Simulation summary

Compound & Symmetry & Method & Result \\
\hline
KLi2TlF6 & R3 & r²SCAN & in-plane (ab) electron effective mass 0.81 m_0; conduction-band effective mass along c 0.83 m_0 \\
tetragonal Ba$_2$Ca$_2$P$_2$O & I4/mmm & r2SCAN+rVV10 & in-plane (ab) electron effective mass 0.20 m_0; conduction-band effective mass along c 1.3 m_0 \\
PbNiIO6 & P312 & r²SCAN & in-plane (ab) electron effective mass 2.0 m_0; conduction-band effective mass along c 2.2 m_0 \\
tetragonal erbium orthovanadate & I4$_1$/a & r²SCAN & in-plane (ab) electron effective mass 2.2 m_0; conduction-band effective mass along c 9.3 m_0 \\
monoclinic Cs$_6$Br$_2$Cl$_3$F & C2/m & r2SCAN+rVV10 & electron effective mass along [010] 0.41 m_0; electron effective mass at 6° from c* 0.42 m_0; electron effective mass m$_e$* at 6° from a 0.44 m_0 \\
trigonal K$_3$LiCu$_2$F$_9$ (potassium lithium copper fluoride) & P$\bar{3}$m1 & r²SCAN & in-plane (ab) electron effective mass 13 m_0; conduction-band effective mass along c 26 m_0 \\
monoclinic Ni$_2$CoCl$_6$ (nickel cobalt chloride) & C2/m & r2SCAN+U+rVV10 & electron effective mass along [010] 12 m_0 \\
triclinic C$_{16}$H$_{13}$CuIN$_2$P & P$\bar{1}$ & r2SCAN+rVV10 & electron effective mass m$_e$* at 5° from a 2.9 m_0; electron m* at 22° relative to [01$\bar{1}$] 13 m_0; electron m* at 24° relative to [011] 20 m_0 \\
monoclinic LaTcO$_4$Cl & C2/m & r²SCAN & m$_e$*[100] 2.1 m_0; electron effective mass along [010] 3.3 m_0; electron effective mass perpendicular to the ab plane 9.2 m_0 \\
rhombohedral LiSrTeBr & R$\bar{3}$m & r2SCAN+rVV10 & in-plane (ab) electron effective mass 0.43 m_0; conduction-band effective mass along c 1.1 m_0 \\
MnICl & P21/m & r2SCAN+U+rVV10 & electron effective mass along [010] 0.62 m_0 \\
tetragonal AgCd$_2$GaS$_4$ (silver cadmium gallium sulfide) & I$\bar{4}$2m & r²SCAN & in-plane (ab) electron effective mass 0.18 m_0; conduction-band effective mass along c 0.17 m_0 \\
orthorhombic RbCuNpSe$_3$ (rubidium copper neptunium selenide) & Cmcm & r2SCAN+rVV10 & conduction-band effective mass along c 2.5 m_0; m$_e$*[100] 4.8 m_0; electron effective mass along [010] 48 m_0 \\
monoclinic CaPbGeO$_5$ & C2/c & r²SCAN & electron m* at 7° relative to [10$\bar{1}$] 0.39 m_0; electron effective mass along [010] 0.40 m_0; electron m* at 11° relative to [101] 0.43 m_0 \\
KB3H8 & Cmcm & r²SCAN & m$_e$*[100] 0.84 m_0; conduction-band effective mass along c 1.4 m_0; electron effective mass along [010] 1.9 m_0 \\
monoclinic K$_2$Y$_2$NpO$_6$ (potassium yttrium neptunium oxide) & C2/m & r²SCAN & electron effective mass along [010] 5.7 m_0; m$_e$*[100] 9.3 m_0 \\
PdZrF6 & R-3 & r²SCAN & in-plane (ab) electron effective mass 38 m_0; conduction-band effective mass along c 33 m_0 \\
Rb3VO3Se & R3c & r2SCAN+rVV10 & in-plane (ab) electron effective mass 10 m_0; conduction-band effective mass along c 15 m_0 \\
monoclinic C$_8$H$_{18}$N$_4$O$_6$ & P2$_1$/c & r2SCAN+rVV10 & m$_e$*[100] 1.8 m_0 \\
orthorhombic CsAuTe (cesium gold telluride) & Pmma & r2SCAN+rVV10 & m$_e$*[100] 0.18 m_0; electron effective mass along [010] 0.62 m_0; conduction-band effective mass along c 0.80 m_0 \\
monoclinic C$_{14}$H$_8$Cl$_2$O$_2$ & P2/c & r2SCAN+rVV10 & electron effective mass m$_e$* at 2° from a 3.3 m_0; electron effective mass along [010] 9.1 m_0 \\
orthorhombic Fr$_2$Rh$_3$S$_4$ (francium rhodium sulfide) & Fmmm & r2SCAN+rVV10 & m$_e$*[100] 2.3 m_0; electron effective mass along [010] 3.4 m_0 \\
orthorhombic RbCaI$_3$ (rubidium calcium iodide) & Cmcm & r2SCAN+rVV10 & m$_e$*[100] 0.37 m_0; electron effective mass along [010] 0.81 m_0; conduction-band effective mass along c 1.8 m_0 \\
orthorhombic CaBiGaB$_2$O$_7$ & Cmm2 & r²SCAN & conduction-band effective mass along c 0.79 m_0; m$_e$*[100] 0.82 m_0; electron effective mass along [010] 1.6 m_0 \\
trigonal CsTlTiBr$_6$ (cesium thallium titanium bromide) & P312 & r2SCAN+rVV10 & in-plane (ab) electron effective mass 18 m_0; conduction-band effective mass along c 11 m_0 \\
Ca1 Cl6 Cr1 Tl1 & P-31c, trigonal & r2SCAN+U+rVV10 & in-plane (ab) electron effective mass 6.1 m_0; conduction-band effective mass along c 3.6 m_0 \\
monoclinic CrSbSe & P2$_1$/c & r²SCAN & m$_e$*[100] 0.57 m_0; electron effective mass perpendicular to the ab plane 1.4 m_0; electron effective mass along [010] 3.0 m_0 \\
Pr2Pd2O5 & P42/m & r²SCAN & in-plane (ab) electron effective mass 1.7 m_0; conduction-band effective mass along c 1.2 m_0 \\
tetragonal DyBi$_2$O$_4$I & P4/mmm & r²SCAN & in-plane (ab) electron effective mass 0.19 m_0; conduction-band effective mass along c 0.48 m_0 \\
Cs3Mg2GeBr9 & P-3m1 & r2SCAN+rVV10 & in-plane (ab) electron effective mass 0.31 m_0; conduction-band effective mass along c 0.51 m_0 \\
rhombohedral KZnP$_3$O$_9$ & R3 & r²SCAN & in-plane (ab) electron effective mass 0.53 m_0; conduction-band effective mass along c 0.55 m_0 \\
trigonal Cs$_3$Sn$_2$GeBr$_9$ & P$\bar{3}$m1 & r2SCAN+rVV10 & in-plane (ab) electron effective mass 0.26 m_0; conduction-band effective mass along c 0.25 m_0 \\